compound	space group	functional	remark	result
Mg$_{3}$CdZn$_{4}$O$_{8}$	Pm	MACE-MPA-0 (machine-learned potential)	-	unit cell volume (16 atoms) 205.6 Å³
LiRhF$_{6}$	R$\bar{3}$	DFT-PBE	-	unit cell volume (hexagonal axes, 24 atoms) 327.6 Å³; volume per atom 13.65 Å³
GaSn$_{5}$	Cmmm	DFT-r2SCAN	-	unit cell volume 309.6 Å³; number of formula units Z 2
AlGeTe$_{3}$	P$\bar{3}$1m	r2SCAN+rVV10	-	unit-cell volume (10 atoms) 299.1 Å³
tetragonal HgPb2SnTe4	No. 99	DFT (LDA)	-	unit cell volume 242.2 Å³; number of atoms in the cell 8
MgB$_{2}$C$_{2}$	I4/mcm	PBEsol+D3(BJ)	-	unit cell volume (Z = 4) 175.2 Å³
MgGaNO	Pca2$_{1}$	MACE-MPA-0+D3(BJ) (machine-learned potential)	-	volume of the conventional unit cell 189.8 Å³; number of atoms in the cell 16
Ti$_{3}$RuPd$_{4}$	P4/mmm	DFT-HSE06	-	unit cell volume (8 atoms) 119.5 Å³; volume per atom 14.94 Å³
TiSi$_{3}$O$_{8}$	Immm	DFT-r2SCAN	-	volume of the conventional unit cell (Z = 2) 202.8 Å³
Ba$_{2}$NaOsO$_{6}$	Fm$\bar{3}$m	DFT-PBEsol	doubtful	volume of the conventional unit cell 555.6 Å³; number of formula units Z 4
HgCo$_{3}$OF$_{6}$	Cmc2$_{1}$	PBE+U	-	cell volume V (44 atoms) 545.2 Å³
BaIn$_{4}$Te$_{7}$	Pmn2$_{1}$	r2SCAN+rVV10	-	unit-cell volume (24 atoms) 891.8 Å³; volume per atom 37.16 Å³